Computed values

triclinic Cu₂ZnSnSe₃S (P1), (11̄0) face, CuSnSeS-terminated, with ZnSe beneath, from the bulk band edges by HSE06 → surface ionization potential 5.47 eV
monoclinic ordered BeGeAs₀.₅P₁.₅ (C2), (111̄) face, P-terminated, with BeGe beneath, from the bulk band edges by HSE06 → surface ionization potential 5.71 eV
monoclinic Ba₂RuO₂Se₂ (C2/m), (201̄) face, Ba-terminated, with O beneath, from the bulk band edges by r²SCAN → surface ionization potential 3.09 eV
enargite-type Cu₃PSe₄, (100) face, CuPSe₂-terminated, with Cu₂Se₂ beneath, from the bulk band edges by HSE06 → surface ionization potential 5.85 eV
tetragonal BiCu₂O₄ (I4₁/a), (110) face, terminated by a half layer of Bi, with O beneath, from the bulk band edges by r²SCAN → surface ionization potential 5.26 eV
Sr2Ru3O8 (C2/m), (110) surface, 16.2 Å film by r²SCAN → surface ionization potential 3.76 eV
K2Na3SiP3 (Pnma), (101) surface, ending in Na over P, from the bulk band edges by r2SCAN+rVV10 → surface ionization potential 3.10 eV
monoclinic Ni₃GeS₄ (C2), (100) face, S-terminated, with S and 2 Ni beneath, from the bulk band edges by HSE06 → surface ionization potential 6.06 eV
double perovskite Sr₂SmSbO₆, (101̄) face, O-terminated, with O and O beneath, from the bulk band edges by HSE06 (remark: 4f levels left out) → surface ionization potential 6.83 eV
triclinic C₂₆H₂₀N₄O₁₈Tb₂ (P1̄), (001) face, terminated by O (out of HO), with HN (out of H₂N), H (out of H₂N), C, C, H (out of HO) and C beneath, from the bulk band edges by r2SCAN+rVV10 (remark: 4f levels left out) → surface ionization potential 7.02 eV
LuNb6Cl18 (R-3), (01-12) surface, ending in 2 Cl over Cl, from the bulk band edges by HSE06 → surface ionization potential 5.42 eV
orthorhombic ordered BaTe₀.₂₅Se₀.₅S₀.₂₅ (Imma), (013) face, terminated by a half layer of Ba, with Se₃S beneath, from the bulk band edges by HSE06 → surface ionization potential 4.03 eV
monoclinic Cu₃In₂GaSe₆ (C2), (001) face, CuInSe-terminated, with Se beneath, from the bulk band edges by r²SCAN → surface ionization potential 5.02 eV
LiZn(CO3)(OH) (Pmn21), (100) surface, ending in LiZn(CO3)(OH) over LiZn(CO3)(OH), from the bulk band edges by r²SCAN → surface ionization potential 6.81 eV
pyrochlore Nd₂Pt₂O₇, (331) face, O-terminated, with O and Nd₃PtO₄ beneath, from the bulk band edges by r²SCAN (remark: 4f levels left out) → surface ionization potential 5.14 eV
trigonal GaSiO₃ (P3̄1m), (101̄1) face by r²SCAN → surface ionization potential 7.19 eV